DFT results

## Er8Os5Cu3 (#221)
r²SCAN results
remark: 4f moments left out
total spin moment: 0.00 μB/formula unit